{"compound": "Ca₃STe₂(101̄0) surface", "space_group": "P6₃/mmc", "system": "11.0 Å thin film", "method": "HSE06", "remark": "doubtful: the cells may differ in a second way, such as a distortion that only some of them made, so their differences needn't come from the stated change", "calculated electronic band gap [eV]": 1.11}
{"compound": "Ti₂CoIr₂AuAl₂", "space_group": "P4̄m2", "method": "r²SCAN", "magnetization M [μB/atom]": 0.24}
{"compound": "Cr₂CoIr₈", "space_group": "C2/m", "method": "r²SCAN", "chromium electric field gradient (Vzz) [×10²¹ V/m²]": -0.86, "η of the EFG at Cr": 0.49, "unsigned quadrupole coupling constant (QCC) of Cr [MHz]": 3.12, "maximum chromium nuclear quadrupole resonance (NQR) frequency [MHz]": 1.62, "cobalt electric field gradient (Vzz) [×10²¹ V/m²]": 4.15}
{"compound": "4H-tin(IV) sulfide", "system": "pressurized to 6 GPa", "method": "HSE06+D3(BJ)", "calculated minimum direct band gap [eV]": 2.188, "expt.": "SnS2 (CdI2 type (C6), P-3m1) at ambient pressure: smallest direct gap = 2.88 eV (direct transition, optical absorption)"}
{"compound": "InGa7N8", "space_group": "Cm", "system": "Ga vacancy, site 2a at 0.09 0 0.67, in equilibrium with the phases into which the crystal would decompose", "method": "r2SCAN with HSE06 band edges", "remark": "further charges may be stable", "defect formation energy with EF halfway between the VBM and CBM [eV]": 6.17}
{"compound": "K₃ScNp₂O₉", "space_group": "P3̄m1", "method": "r²SCAN", "abs(m_spin) on Np (SOC) [μB]": 0.95}
{"compound": "LiAgO₂", "space_group": "P4₂/mmc", "method": "r²SCAN", "volume per atom [A^3/atom]": 11.5}
{"compound": "Zn₃GeAl", "space_group": "P6₃mc", "method": "HSE06", "remark": "doubtful: it includes the strain energy of another functional's geometry", "formation energy [eV/atom]": 0.14}
{"compound": "InSiTe", "space_group": "R3̄m", "system": "T = 300 K", "method": "r2SCAN+rVV10", "a-axis lattice thermal conductivity [W/m-K]": 22, "κ_lat (b axis) [W/m-K]": 22, "lattice thermal conductivity κl in the c direction [W/m-K]": 2.1}
{"compound": "BeS(110)/LaScO₃(001) junction", "method": "r2SCAN+rVV10 with HSE06 band edges", "valence band offset Ev(BeS) − Ev(LaScO₃) [eV]": 2.42, "conduction band offset Ec(BeS) − Ec(LaScO₃) [eV]": 0.66}
{"compound": "trirutile cobalt(II) antimonate", "method": "revPBE+D3", "remark": "D3 may have made this false; in its own antiferromagnetic order", "magnetization M [μB/atom]": 0.00}
{"compound": "Sc₄Nb₂Sn₃C₃", "space_group": "C2/c", "method": "r²SCAN", "Drude plasma frequency [eV]": 3.34, "square root of the mean-square Fermi velocity [×10⁵ m/s]": 4.53, "electrical resistivity times electron MFP [×10⁻¹⁶ Ω m²]": 21.9, "lowest Drude plasma frequency [eV]": 2.03, "largest principal plasma frequency [eV]": 3.84, "ρλ product along the best axis [×10⁻¹⁶ Ω m²]": 17.3}